Calculations on Mo3Fe2 [P4/mmm] with r²SCAN yield a unit cell volume of 141.9 Å³ and a number of formula units Z of 2. Calculations on Ti2Mo [#139] with r²SCAN yield a volume of the unit cell of 99.12 Å³, a number of atoms in the cell of 6 and a volume per atom of 16.52 Å³. Calculations on Cu3Au-type Pt3Pb with r2SCAN+rVV10 yield a unit cell volume of 67.64 Å³ and a number of atoms in the cell of 4. Calculations on kesterite Cu2ZnGeSe4 with r2SCANh yield a conventional cell volume of 347.7 Å³ and a number of atoms in the cell of 16. With HSE06, we obtain for Rb2C2O4 [#55] a cell volume of 264.6 Å³ and a number of atoms in the cell of 16. Calculations on In5GaP6 [#156] with PBEsol yield a volume of the conventional unit cell of 294.1 Å³ and a number of formula units Z of 1. With r²SCAN, we obtain for LiBaEuO3 [Cmcm] a unit cell volume of 365.3 Å³ and a number of formula units Z of 4. With HSE06, we obtain for Ca2SiAl [Cmcm] a cell volume of 375.5 Å³ and a number of formula units Z of 4.